{"compound": "C15 ZrFe₂", "space_group": "Fd3̄m", "method": "r2SCANh", "total spin moment per formula unit [μB]": 3.89}
{"compound": "Ca₂AgSbTe₄", "space_group": "Cmmm", "method": "rev-vdW-DF2", "magnetic moment [μB per formula unit]": 0.00}
{"compound": "TiMoS₂Te₂", "space_group": "P6̄m2", "method": "LDA", "magnetic moment [μB/formula unit]": 0.00}
{"compound": "Na₂VSiO₅", "space_group": "P4/nmm", "method": "r2SCAN", "remark": "the magnetic order is undecided", "net magnetic moment [μB per formula unit]": 0.00}
{"compound": "TaV₃B₈", "space_group": "P6/mmm", "method": "r2SCAN", "total spin moment [μB/formula unit]": 0.00}
{"compound": "KNa₂", "space_group": "P6₃/mmc", "method": "r2SCAN", "total spin moment [μB/formula unit]": 0.00}
{"compound": "CoFe", "space_group": "R3̄m", "method": "WC", "total magnetic moment [μB/formula unit]": 4.15}
{"compound": "LaRhS3", "space_group": "Pnma", "method": "r2SCAN+rVV10", "total spin moment [μB/formula unit]": 0.00}
{"compound": "V2Fe3NiZn6", "space_group": "I4mm", "method": "PBEsol", "remark": "doubtful; another spin order may be lower", "total magnetic moment per formula unit [μB]": 7.39}
{"compound": "L12 TiAl₃", "space_group": "Pm3̄m", "method": "r2SCAN+rVV10", "total spin moment per formula unit [μB]": 0.00}
{"compound": "LaVF₆", "space_group": "Cmme", "method": "r2SCAN", "remark": "another spin order may be lower", "total spin moment [μB/formula unit]": 2.0}
{"compound": "Mg₃Ga₃N₅", "space_group": "R3m", "method": "HSE06", "magnetic moment per formula unit [μB]": 0.00}
{"compound": "Fe₇Pt", "space_group": "Im3̄m", "method": "HSEsol", "total spin moment per formula unit [μB]": 20.71}
{"compound": "Be₅Si₂N₆", "space_group": "C2/c", "method": "HSE06", "net magnetisation [μB per formula unit]": 0.00}
{"compound": "CaHoV₂O₆", "space_group": "Pc", "method": "r2SCAN+U", "remark": "4f moments left out", "net magnetisation [μB per formula unit]": 3.0}
{"compound": "AmCl₂", "space_group": "P2₁/c", "method": "PBEsol", "remark": "another spin order may be lower", "total magnetic moment per formula unit [μB]": 7.00}
{"compound": "Fe₃PtCo₂", "space_group": "Cmmm", "method": "optB88-vdW", "remark": "another spin order may be lower", "total magnetic moment per formula unit [μB]": 11.18}
{"compound": "nepheline (NaAlSiO₄)", "space_group": "P6₃", "method": "r2SCAN+rVV10", "magnetic moment [μB/formula unit]": 0.00}
{"compound": "FeMn2CSn", "space_group": "P4/mmm", "method": "PBEsol", "remark": "another spin order may be lower", "total magnetic moment per formula unit [μB]": 2.89}
{"compound": "WCo₄Al₅", "space_group": "P4/mmm", "method": "PBEsol", "magnetic moment per formula unit [μB]": 0.37}
{"compound": "AlB₂C", "space_group": "R3̄m", "method": "r2SCAN", "net moment per formula unit [μB]": 0.00}
{"compound": "Li2Gd3Au7Sn2", "space_group": "Pnnm", "method": "PBE+U", "remark": "another spin order may be lower", "total magnetic moment per formula unit [μB]": 21.90}
{"compound": "HfMoO4(TeO3)", "space_group": "P-1", "method": "r2SCAN+D4", "net magnetisation [μB per formula unit]": 0.00}
{"compound": "Lu4Al2C5", "space_group": "P2/m", "method": "r2SCAN", "net moment per formula unit [μB]": 0.00}